Simulation summary

* La3Zn4Ge2 (space group C2/m): r2SCAN field gradient Vzz (Ge) -5.92 ×10²¹ V/m², field gradient's asymmetry (Ge) 0.24, quadrupole coupling size (Ge) 28.1 MHz, highest NQR line (Ge) 4.66 MHz
* triclinic K2ZnSb(SH)S3 (space group P-1): r2SCAN field gradient Vzz (Zn) 1.96 ×10²¹ V/m², field gradient's asymmetry (Zn) 0.08, quadrupole coupling size (Zn) 5.79 MHz, highest NQR line (Zn) 1.74 MHz, field gradient Vzz (Sb) -28.2 ×10²¹ V/m², field gradient's asymmetry (Sb) 0.03
* monoclinic Rb2CuAuI6 (space group C2/m): r2SCAN+rVV10 field gradient Vzz (Rb) -1.06 ×10²¹ V/m², field gradient's asymmetry (Rb) 0.41, quadrupole coupling size (Rb) 3.41 MHz, highest NQR line (Rb) 1.75 MHz, field gradient Vzz (Cu) -5.86 ×10²¹ V/m², field gradient's asymmetry (Cu) 0.23
* KCo2As2 (space group I4/mmm): r2SCAN field gradient Vzz (K) -1.42 ×10²¹ V/m², field gradient's asymmetry (K) 0.00, quadrupole coupling size (K) 2.07 MHz, highest NQR line (K) 1.03 MHz, field gradient Vzz (Co) -1.06 ×10²¹ V/m², field gradient's asymmetry (Co) 0.00